Computed values

HSE06 hybrid DFT gives Hf3ScN4 (Cmmm, orthorhombic) a cell volume of 183.4 Å³ and a number of atoms in the cell of 16. r2SCAN+rVV10 gives PdAg3Br7 (Cm, monoclinic) a cell volume of 609.2 Å³ and a number of formula units Z of 2.